First-principles data

compound, symmetry, method, occupied Se 4p band center relative to the Fermi level [eV]
Ba2ScSe5Zn, Cmc2_1, r2SCAN+rVV10, -1.54